Calculated properties

We ran PBEsol on tetragonal ZrVSn (P4/nmm, No. 129) and found that its unit-cell volume is 114.1 Å³, its number of formula units Z is 2 and its volume per atom is 19.01 Å³.
We ran PBEsol on In5Al3AsPSb6 (Pm) and found that its unit-cell volume is 484.9 Å³ and its number of formula units Z is 1.
When monoclinic TiSi2O6 (C2, No. 5) is calculated with r2SCAN, the unit-cell volume (18 atoms) is 257.4 Å³.
When hcp Al (P63/mmc) is calculated with SCAN+rVV10, the unit-cell volume is 32.56 Å³, the number of atoms in the cell is 2 and the volume per atom is 16.28 Å³.
We ran r2SCAN on trigonal Zn2Hf4N3 (P-3m1, No. 164) and found that its unit-cell volume is 124.0 Å³ and its number of formula units Z is 1.
We ran PBEsol on orthorhombic WRu3Al2 (Cmmm, No. 65) and found that its unit-cell volume is 165.0 Å³ and its number of formula units Z is 2.
We ran PBE+D3 on Na2O2 (P-62m) and found that its unit-cell volume (12 atoms) is 146.5 Å³ and its volume per atom is 12.21 Å³.
When orthorhombic PdB3P3 (Amm2, No. 38) is calculated with GFN1-xTB (tight binding), the unit-cell volume is 229.8 Å³, the number of formula units Z is 2 and the volume per atom is 16.42 Å³.